DFT results

compound; space group; functional; remark; B/G ratio; P-wave velocity VP [km s⁻¹]; transverse speed of sound [km s⁻¹]; average acoustic velocity [km s⁻¹]; characteristic Debye temperature Θ [K]; glass limit of κ_lat [W m⁻¹ K⁻¹]
Mg2Zn3Sn; P63/mmc; r2SCAN; metallic, and in good metals electrons carry most of the heat; 2.08; 4.21; 2.28; 2.54; 282; 0.68
ordered Rb0.875Na0.125Si; Pa-3; r2SCAN; -; 2.04; 3.24; 1.76; 1.97; 179; 0.35